Crystal & Space group & Method & Remark & Result \\
\hline
Sr2CaCu3O6 & C2/m & GGA-PBEsol & - & cell volume V (Z = 2) 299.0 Å³ \\
Co3Cu3Sn2 intermetallic & Pmm2 & SevenNet-0 (machine-learned potential) & - & volume of the unit cell (8 atoms) 108.0 Å³; volume per atom 13.50 Å³ \\
rubidium strontium beryllium hydride (Rb2SrBeH6) & P-1 & r²SCAN & - & cell volume V 689.6 Å³; number of atoms in the cell 40 \\
lithium iron oxide (LiFeO3) & Fddd & r2SCAN+U & - & cell volume V (80 atoms) 763.2 Å³ \\
magnesium cadmium mercury sulfide (MgCd2Hg2S5) & R3m & GGA-PBEsol & - & volume of the conventional unit cell (hexagonal axes) 738.5 Å³; number of formula units Z 3; volume per atom 24.62 Å³ \\
Na2MgF4 & Pbam & r2SCAN+rVV10 & - & cell volume V (14 atoms) 161.3 Å³ \\
AgCuSn2 intermetallic & Pnnm & GGA-PBEsol & - & volume of the conventional unit cell 163.7 Å³; number of atoms in the cell 8; volume per atom 20.46 Å³ \\
potassium gold cadmium sulfide (KAuCdS2) & P2/c & HSE & - & volume of the unit cell (10 atoms) 270.7 Å³ \\
Li2InGaO4 & I-4 & r²SCAN & - & volume of the conventional unit cell (16 atoms) 188.1 Å³; volume per atom 11.76 Å³ \\
calcium palladium fluoride (CaPdF6) & Fm-3m & r²SCAN & - & unit cell volume 568.4 Å³; number of atoms in the cell 32 \\
PbSb2O6-type CaSb2O6 & P-31m & r2SCANh & - & conventional cell volume 119.4 Å³; number of atoms in the cell 9 \\
CrV3C2N2 & P-6m2 & r²SCAN & doubtful & cell volume V (8 atoms) 70.98 Å³; volume per atom 8.872 Å³ \\